## Bi4MnS7 (C2/m)
DFT (r2SCAN) results
electrons per atom (filled shells, Bi 6s): 1.9
band centre from the valence band top (filled shells, Bi 6s): -10.43 eV
electrons per atom (filled shells, Bi 6p): 2.2
electrons per atom (filled shells, Mn 3d): 5.3
band centre from the valence band top (filled shells, Mn 3d): -2.89 eV
electrons per atom (filled shells, S 3p): 4.7

## La12MgIn3 (P4/mmm)
DFT (r2SCAN) results
electrons per atom (filled shells, La 5d): 2.3
band centre from the Fermi level (filled shells, La 5d): -0.99 eV
electrons per atom (filled shells, La 4f): 0.1
band centre from the Fermi level (filled shells, La 4f): -0.71 eV
electrons per atom (filled shells, In 5s): 1.2
band centre from the Fermi level (filled shells, In 5s): -5.16 eV

## Sc6GeS5 (C2/m)
DFT (r2SCAN) results
electrons per atom (filled shells, Sc 3d): 1.9
band centre from the Fermi level (filled shells, Sc 3d): -3.50 eV
electrons per atom (filled shells, Ge 4s): 1.4
band centre from the Fermi level (filled shells, Ge 4s): -9.16 eV
electrons per atom (filled shells, Ge 4p): 3.4
band centre from the Fermi level (filled shells, Ge 4p): -2.45 eV

## C8H12N2O6 (P21/c)
r²SCAN+rVV10 results
electrons per atom (filled shells, C 2p): 2.5
band centre from the valence band top (filled shells, C 2p): -4.88 eV
electrons per atom (filled shells, H 1s): 0.5
band centre from the valence band top (filled shells, H 1s): -5.61 eV
electrons per atom (filled shells, O 2p): 4.8
band centre from the valence band top (filled shells, O 2p): -3.64 eV

## MoO2Rb2S2 (C2/c, monoclinic)
r²SCAN+rVV10 results
electrons per atom (filled shells, S 3p): 4.7
band centre from the valence band top (filled shells, S 3p): -1.40 eV

## EuIrO6Sr3 (R-3c, rhombohedral)
DFT (r2SCAN) results
electrons per atom (filled shells, Eu 5d): 1.2
band centre from the valence band top (filled shells, Eu 5d): -3.88 eV
electrons per atom (filled shells, Eu 4f): 6.4
band centre from the valence band top (filled shells, Eu 4f): -0.95 eV
electrons per atom (filled shells, Ir 5d): 7.0
band centre from the valence band top (filled shells, Ir 5d): -2.90 eV

## AuS2Sn (R-3m, rhombohedral)
r²SCAN+rVV10 results
electrons per atom (filled shells, Au 5d): 9.5
band centre from the Fermi level (filled shells, Au 5d): -3.95 eV
electrons per atom (filled shells, Sn 5s): 1.6
band centre from the Fermi level (filled shells, Sn 5s): -6.71 eV
electrons per atom (filled shells, Sn 5p): 1.8
electrons per atom (filled shells, S 3p): 4.6

## NpO2(IO3)2 (P21/c)
r²SCAN+rVV10 results
electrons per atom (filled shells, Np 6d): 1.6
band centre from the valence band top (filled shells, Np 6d): -3.99 eV
electrons per atom (filled shells, Np 5f): 3.7
band centre from the valence band top (filled shells, Np 5f): -1.92 eV
electrons per atom (filled shells, I 5p): 2.1
band centre from the valence band top (filled shells, I 5p): -5.75 eV

## CuPd2Pt5 (I4/mmm, tetragonal)
DFT (r2SCAN) results
electrons per atom (filled shells, Pd 4d): 9.3
band centre from the Fermi level (filled shells, Pd 4d): -2.72 eV
electrons per atom (filled shells, Pt 5d): 8.9
band centre from the Fermi level (filled shells, Pt 5d): -3.34 eV
electrons per atom (filled shells, Cu 3d): 9.7
band centre from the Fermi level (filled shells, Cu 3d): -2.21 eV

## GeWZr (Pnma, orthorhombic)
DFT (r2SCAN) results
electrons per atom (filled shells, Zr 4d): 3.1
band centre from the Fermi level (filled shells, Zr 4d): -2.56 eV
electrons per atom (filled shells, W 5d): 5.0
band centre from the Fermi level (filled shells, W 5d): -2.85 eV
electrons per atom (filled shells, Ge 4s): 1.3
band centre from the Fermi level (filled shells, Ge 4s): -9.99 eV

## IrK2O12Ta3 (R-3m, rhombohedral)
DFT (r2SCAN) results
electrons per atom (filled shells, O 2p): 4.9
band centre from the Fermi level (filled shells, O 2p): -2.83 eV

## C2H7N9O3 (P-1, triclinic)
r²SCAN+rVV10 results
electrons per atom (filled shells, N 2p): 3.1
band centre from the valence band top (filled shells, N 2p): -5.25 eV

## BrClHLa (R3m, rhombohedral)
r²SCAN+rVV10 results
electrons per atom (filled shells, La 5d): 1.8
electrons per atom (filled shells, La 4f): 0.2
band centre from the valence band top (filled shells, La 4f): -0.82 eV
electrons per atom (filled shells, H 1s): 1.1
band centre from the valence band top (filled shells, H 1s): -0.87 eV
electrons per atom (filled shells, Br 4p): 5.3

## Co3O8Sn (P63mc, hexagonal)
r²SCAN+U results
electrons per atom (filled shells, O 2p): 4.8
band centre from the valence band top (filled shells, O 2p): -2.85 eV

## C6H6N4S2 (P21/c, monoclinic)
r²SCAN+rVV10 results
electrons per atom (filled shells, C 2p): 2.5
band centre from the valence band top (filled shells, C 2p): -5.94 eV
electrons per atom (filled shells, H 1s): 0.5
band centre from the valence band top (filled shells, H 1s): -8.20 eV
electrons per atom (filled shells, N 2p): 3.9
band centre from the valence band top (filled shells, N 2p): -5.51 eV

## Al3Fe8Hf (P3m1, trigonal)
DFT (r2SCAN) results
electrons per atom (filled shells, Hf 5d): 3.3
band centre from the Fermi level (filled shells, Hf 5d): -2.55 eV
electrons per atom (filled shells, Fe 3d): 6.8
band centre from the Fermi level (filled shells, Fe 3d): -2.55 eV
electrons per atom (filled shells, Al 3p): 2.5
band centre from the Fermi level (filled shells, Al 3p): -3.78 eV

## Br4PbTl2 (Pbam, orthorhombic)
r²SCAN+rVV10 results
electrons per atom (filled shells, Br 4p): 5.4
band centre from the valence band top (filled shells, Br 4p): -1.78 eV

## BaZn3Al3 (P21/m)
DFT (r2SCAN) results
electrons per atom (filled shells, Ba 5p): 6.0
band centre from the Fermi level (filled shells, Ba 5p): -13.75 eV
electrons per atom (filled shells, Zn 3d): 9.9
band centre from the Fermi level (filled shells, Zn 3d): -7.72 eV
electrons per atom (filled shells, Al 3p): 2.8
band centre from the Fermi level (filled shells, Al 3p): -3.40 eV

## orthorhombic bismuth titanate (Aea2, orthorhombic)
DFT (r2SCAN) results
electrons per atom (filled shells, Bi 6s): 1.8
band centre from the valence band top (filled shells, Bi 6s): -8.20 eV
electrons per atom (filled shells, Bi 6p): 1.3
band centre from the valence band top (filled shells, Bi 6p): -3.56 eV
electrons per atom (filled shells, Ti 3d): 2.0
band centre from the valence band top (filled shells, Ti 3d): -3.19 eV

## Ga5La3NbO14 (C2, monoclinic)
DFT (r2SCAN) results
electrons per atom (filled shells, Ga 4p): 0.7
band centre from the valence band top (filled shells, Ga 4p): -6.34 eV
electrons per atom (filled shells, Nb 4d): 2.7
band centre from the valence band top (filled shells, Nb 4d): -4.97 eV
electrons per atom (filled shells, O 2p): 4.9
band centre from the valence band top (filled shells, O 2p): -5.20 eV

## Ag4Ba2Ge3Sn (P-4m2, tetragonal)
DFT (r2SCAN) results
electrons per atom (filled shells, Ba 5p): 6.0
band centre from the Fermi level (filled shells, Ba 5p): -13.43 eV
electrons per atom (filled shells, Ag 4d): 9.8
band centre from the Fermi level (filled shells, Ag 4d): -4.99 eV
electrons per atom (filled shells, Sn 5s): 1.6
band centre from the Fermi level (filled shells, Sn 5s): -7.10 eV

## Al2NbNi4Sc (P4/mmm, tetragonal)
DFT (r2SCAN) results
electrons per atom (filled shells, Sc 3d): 2.0
band centre from the Fermi level (filled shells, Sc 3d): -2.62 eV
electrons per atom (filled shells, Nb 4d): 4.4
band centre from the Fermi level (filled shells, Nb 4d): -3.20 eV
electrons per atom (filled shells, Ni 3d): 8.9
band centre from the Fermi level (filled shells, Ni 3d): -2.25 eV

## YCuC (C2/m)
DFT (r2SCAN) results
electrons per atom (filled shells, Y 4d): 2.1
band centre from the Fermi level (filled shells, Y 4d): -3.00 eV
electrons per atom (filled shells, Cu 3d): 9.7
band centre from the Fermi level (filled shells, Cu 3d): -3.23 eV
electrons per atom (filled shells, C 2p): 3.2
band centre from the Fermi level (filled shells, C 2p): -4.83 eV

## rhombohedral bismuth telluride (R-3m, rhombohedral)
r²SCAN+rVV10 results
electrons per atom (filled shells, Bi 6s): 2.0
band centre from the valence band top (filled shells, Bi 6s): -10.87 eV
electrons per atom (filled shells, Bi 6p): 2.6
electrons per atom (filled shells, Te 5s): 1.9
band centre from the valence band top (filled shells, Te 5s): -10.76 eV
electrons per atom (filled shells, Te 5p): 4.3